DFT results

When rhombohedral CoPbF8 [R-3] is calculated with r2SCAN, the unit-cell volume (hexagonal axes, Z = 3) is 350.1 Å³ and the volume per atom is 11.67 Å³. When orthorhombic ordered Sn0.3Si0.7 [Imm2] is calculated with GFN1-xTB (tight binding), the cell volume is 498.1 Å³ and the number of atoms in the cell is 20. We ran LDA on orthorhombic ordered Al0.5Ga0.5 [Cmcm] and found that its volume of the conventional unit cell (8 atoms) is 140.6 Å³. We ran PBEsol on orthorhombic RhZnSi2 [Pmmn] and found that its cell volume is 114.7 Å³ and its number of atoms in the cell is 8. We ran PBEsol on monoclinic Sc10BC [C2/m] and found that its cell volume V is 506.8 Å³ and its number of formula units Z is 2. We ran PET-OMAD-S (machine-learned potential) on cubic Ni2Sc2O7 [Fd-3m] and found that its cell volume V (88 atoms) is 837.1 Å³. We ran PBEsol on Zn2SbTe [Amm2] and found that its unit cell volume (8 atoms) is 178.1 Å³. We ran LDA on hexagonal Zn3Cs2N2S [P6/mmm] and found that its unit cell volume is 217.2 Å³ and its number of formula units Z is 1. We ran r2SCAN on Ti3O4 [I4/mmm] and found that its cell volume (Z = 2) is 138.7 Å³. When triclinic ordered Zn1.5Cd0.5BiPN4 [P1] is calculated with PET-MAD-S 1.6 (machine-learned potential), the volume of the conventional unit cell is 204.6 Å³ and the number of atoms in the cell is 16. When NaLi2AlF6 [R-3] is calculated with r2SCAN, the volume of the unit cell (hexagonal axes) is 310.8 Å³ and the number of formula units Z is 3. When MgNiN [P4/mmm] is calculated with r2SCAN, the volume of the unit cell is 34.47 Å³ and the number of atoms in the cell is 3. When tetragonal ordered Y3MgAl0.5In1.5 [I4mm] is calculated with HISS, the volume of the conventional unit cell (24 atoms) is 626.9 Å³ and the volume per atom is 26.12 Å³. When tetragonal PdCeSrO4 [I4mm] is calculated with PBE, the volume of the conventional unit cell is 205.1 Å³ and the number of atoms in the cell is 14. When tetragonal LaNbO4 (lanthanum orthoniobate) [P-4m2] is calculated with LDA, the cell volume (6 atoms) is 72.96 Å³. When trigonal ordered Mg0.75Zn0.25S0.75Se0.25 [P3m1] is calculated with r2SCAN, the unit cell volume (8 atoms) is 182.0 Å³ and the volume per atom is 22.75 Å³. When rhombohedral MgPb4Se2Te3 [R3m] is calculated with PBEsol, the volume of the conventional unit cell (hexagonal axes) is 892.7 Å³, the number of formula units Z is 3 and the volume per atom is 29.76 Å³. We ran LDA on indium monoantimonide-I and found that its unit cell volume (8 atoms) is 266.5 Å³ and its volume per atom is 33.31 Å³. When monoclinic TiSi (titanium monosilicide) [C2/c] is calculated with SevenNet-0 (machine-learned potential), the conventional cell volume (8 atoms) is 118.3 Å³ and the volume per atom is 14.79 Å³. We ran r2SCAN on tetragonal In2Mn [P4/mmm] and found that its unit-cell volume (Z = 1) is 68.16 Å³. We ran r2SCAN on RaIrF6 [R-3m] and found that its unit cell volume (hexagonal axes, 24 atoms) is 373.4 Å³. When rhombohedral ThRaBr6 [R-3] is calculated with r2SCAN+rVV10, the cell volume V (hexagonal axes, Z = 3) is 816.5 Å³ and the volume per atom is 34.02 Å³. We ran PBE+D3(BJ) on rhombohedral ScCl3 (scandium trichloride) [R-3] and found that its conventional cell volume (hexagonal axes) is 614.8 Å³ and its number of formula units Z is 6. We ran HSE06 on monoclinic Ga4SiGe3P4 [Cm] and found that its cell volume is 505.0 Å³ and its number of formula units Z is 2. When rhombohedral Sb2SSe2 [R-3m] is calculated with r2SCAN+D4, the conventional cell volume (hexagonal axes, Z = 3) is 393.7 Å³ and the volume per atom is 26.25 Å³. When NpIr2Si2 [P4/nmm] is calculated with PET-OMat-S (machine-learned potential) (remark: not the ground state), the conventional cell volume (Z = 2) is 168.5 Å³. We ran PBEsol on orthorhombic Si2CGe [Fmm2] and found that its unit cell volume is 260.3 Å³ and its number of formula units Z is 4. When rhombohedral SnTi2Ag6S9 [R3] is calculated with r2SCAN, the cell volume (hexagonal axes, Z = 6) is 2210 Å³ and the volume per atom is 20.46 Å³. When LiNiO2 [C2/m] is calculated with r2SCAN+U, the unit cell volume (8 atoms) is 66.56 Å³. When Cs3Bi3PaSe8 [R-3m] is calculated with r2SCAN+rVV10, the conventional cell volume (hexagonal axes) is 1592 Å³, the number of atoms in the cell is 45 and the volume per atom is 35.38 Å³. We ran PBEsol on trigonal Pt2YMgSi2 [P-3m1] and found that its cell volume V is 102.8 Å³ and its number of formula units Z is 1. We ran PET-OMat-S (machine-learned potential) on rhombohedral Zn2BVO6 [R3] and found that its conventional cell volume (hexagonal axes, 30 atoms) is 301.3 Å³.